formula & space group & theory & max. phonon freq. (r2SCAN) [1/cm] & lowest wavenumber of the cell-doubling phonons calculated with r2SCAN (negative if imaginary) [1/cm] & ratio of the frequencies just above and just below the lowest phonon gap in r2SCAN (1 for a gapless spectrum) & single-axis r.m.s. atomic displacement √⟨u²⟩ of Ge at T = 0 K (r2SCAN meta-GGA) [Å] & Ge phonon band center from r2SCAN [1/cm] & mean force constant of Ge (r2SCAN) [N/m] \\
\hline
LiEr4Ge4 & Pnma & r2SCAN, harmonic & 370 & 28 & 1.07 & 0.0415 & 155 & 112 \\